Calculated properties

We ran r²SCAN on KNaEuNbO<sub>5</sub> (001) (P4/nmm) (outermost layer a half-occupied layer of K, subsurface O) and found that its local magnetic moment of the topmost Eu atoms is 6.04 μB. We ran r²SCAN on Ni<sub>4</sub>Ir<sub>3</sub> (101) (I4/mmm) (outermost layer Ni, subsurface Ir, Ni, Ir, Ni and Ir) and found that its local magnetic moment of the topmost Ni atoms is 0.94 μB and its local magnetic moment of the topmost Ir atoms is 0.53 μB.